compound  space group  functional  result
NiAs-type PtPb  -  r²SCAN  conventional cell volume 89.16 Å³; number of atoms in the cell 4
lanthanum magnesium titanate  P2₁/c, No. 14  r²SCAN  conventional cell volume (20 atoms) 243.8 Å³
wolframite-type iron tungstate  -  r²SCAN0  conventional cell volume (Z = 2) 133.0 Å³
LaRh  Cmcm  LAK  conventional cell volume 203.3 Å³; number of formula units Z 4; volume per atom 25.41 Å³
Bi₃GaO  Pm3̄m, No. 221  r²SCAN  conventional cell volume (5 atoms) 122.5 Å³; volume per atom 24.50 Å³
beta-magnesium arsenide  -  PET-MAD-S 1.6 (machine-learned potential)  conventional cell volume 105.8 Å³; number of formula units Z 1
monoclinic lithium carbonate  -  r²SCAN  conventional cell volume 232.8 Å³; number of atoms in the cell 24
CuBiCl₄  C2/m, No. 12  PBE+D3(BJ)  conventional cell volume 302.6 Å³; number of formula units Z 2
cadmium hexafluorozirconate  R3̄m, No. 166  GGA-PBEsol  conventional cell volume (hexagonal axes, Z = 3) 237.0 Å³
Rb₂LiAlH₆  P3̄m1, No. 164  r²SCAN  conventional cell volume (Z = 1) 145.5 Å³
cadmium diarsenide  I4₁22, No. 98  r²SCAN  conventional cell volume (Z = 4) 305.1 Å³; volume per atom 25.42 Å³
Lu2Te3  R-3c  MACE-MPA-0 (machine-learned potential)  conventional cell volume (hexagonal axes, Z = 6) 1016 Å³
Lu2ScGa9  P-3m1  PET-OMAD-S (machine-learned potential)  conventional cell volume (12 atoms) 208.8 Å³; volume per atom 17.40 Å³
Zr3CdO  Cmcm  r²SCAN  conventional cell volume (20 atoms) 364.4 Å³
Ca2SiB2O7  P21  r²SCAN  conventional cell volume (24 atoms) 242.4 Å³
ZnCuS₂  P4̄m2, No. 115  r²SCAN  conventional cell volume (Z = 1) 73.62 Å³; volume per atom 18.40 Å³